Computed values

formula & symmetry & case & functional & remark & result \\
\hline
orthorhombic Eu1 In4 Ni1 & Cmcm & - & r²SCAN & - & G 34.3 GPa; elastic modulus (E) 86.9 GPa; Poisson's ratio 0.27; theoretical density 8.17 g/cm3; bulk modulus 61.7 GPa; universal elastic anisotropy (AU) 0.39 \\
cubic Ca1 Sn7 & Fm3̄m & - & r²SCAN & - & elastic tensor component C11 64.7 GPa; elastic tensor component C12 42.8 GPa; elastic tensor component C44 22.6 GPa \\
monoclinic O1 S2 Y2 & P2₁/c & substitutional nitrogen impurity at the sulfur site (N_S), Wyckoff 4e, x = 0.42, y = 0.22, z = 0.47 & r2SCAN with HSE06 band edges & - & 0–0 transition energy for electron capture starting from charge state 0 2.42 eV; lattice relaxation energy for electron capture by the 0 charge state 1.04 eV; avg. phonon energy (e⁻ capture at q = 0) 28 meV; lower-bound Huang-Rhys factor for capture of an electron by the defect with charge 0 36.9; classical barrier height Eb for radiationless electron capture at defect charge 0 0.46 eV; peak photon energy emitted if electron capture by the 0 charge state is radiative 1.38 eV \\
rhombohedral Ga1 Mn1 S1 Sb1 & R3m & - & HSE & not the ground state & highest spin magnetic moment among all atomic sites 4.538 μB \\
tetragonal Ca1 La5 S8 & I4̄ & - & DFT-LDA & doubtful: it includes the strain energy of another functional's geometry & heat of formation -2.33 eV/atom \\
MnFeCo & Cmcm & (001) surface & r²SCAN & - & surface energy γ 2.18 J/m² \\
monoclinic As1 Ca2 Ni1 O6 & P2₁/m & - & r2SCAN+U & - & average volume per atom 10.6 Å³ per atom \\
ScTa5C6 & C2/m & - & r²SCAN & - & K0 312 GPa \\